First-principles data

hexagonal Mg3BN3 (#194), nitrogen vacancy, site 2c at 1/3 2/3 0.25 | r²SCAN with HSE06 band edges (remark: further charges may be stable) | 300 K emission peak width (FWHM) for capture of a CBM electron by the +2 charge state 0.57 eV